Y2O in I41/amd was studied in MACE-MPA-0 (machine-learned potential), where its unit cell volume equals 241.4 Å³ and its number of atoms in the cell equals 12.
tetragonal ReO₂Cl₂ in I4/mmm was studied in r²SCAN+rVV10, where its conventional cell volume (Z = 2) equals 194.9 Å³.
monoclinic Sr₄MgCdP₂As₂ in Pm was studied in LDA, where its unit-cell volume (10 atoms) equals 265.9 Å³.
Within PBEsol+D3, triclinic C₂₄H₂₂N₂O₄ in P-1 is found to have a cell volume V (Z = 1) of 442.0 Å³ and a volume per atom of 8.499 Å³.
cubic sodium lithium oxide Na₃Li₅O₄ in P-43m was studied in PBEsol, where its conventional cell volume (12 atoms) equals 126.4 Å³ and its volume per atom equals 10.53 Å³.
rhombohedral Nb-V-Fe compound Nb₃V₃Fe₂ in R3m was studied in PET-OMat-S (machine-learned potential), where its volume of the conventional unit cell (hexagonal axes, 24 atoms) equals 344.7 Å³ and its volume per atom equals 14.36 Å³.
tetragonal GeSi₇ in P-4m2 was studied in GFN1-xTB (tight binding), where its unit-cell volume equals 177.9 Å³, its number of formula units Z equals 1 and its volume per atom equals 22.24 Å³.
Within r2SCAN, hexagonal La-Ag compound LaAg₅ in P6/mmm is found to have a cell volume V (6 atoms) of 127.4 Å³.
tetragonal LuScCu₂O₂Te₂ in P4mm was studied in PBEsol, where its cell volume V equals 135.0 Å³ and its number of formula units Z equals 1.
Within PBEsol, monoclinic Ta-Nb-Co-Al compound TaNb₂Co₂Al₇ in Cm is found to have a unit cell volume (24 atoms) of 354.9 Å³.
fcc Fe in Fm-3m was studied in PET-OMat-S (machine-learned potential) (remark: not the ground state), where its unit-cell volume equals 41.33 Å³, its number of atoms in the cell equals 4 and its volume per atom equals 10.33 Å³.
rhombohedral titanium gallium nitride Ti₂GaN in R-3m was studied in HSE06, where its cell volume V (hexagonal axes) equals 153.6 Å³ and its number of formula units Z equals 3.
rhombohedral magnesium gallium sulfide Mg₃Ga₂S₆ in R3 was studied in r2SCAN, where its unit cell volume (hexagonal axes, Z = 3) equals 762.3 Å³.
orthorhombic calcium zinc silicide Ca₃Zn₉Si₂ in Immm was studied in r2SCAN, where its unit cell volume (Z = 2) equals 502.3 Å³.
LiNi5 in P-62m was studied in r2SCAN, where its conventional cell volume equals 63.49 Å³ and its number of formula units Z equals 1.
monoclinic FeSCl₇ in P2₁/c was studied in r²SCAN+U+rVV10, where its conventional cell volume (36 atoms) equals 1004 Å³.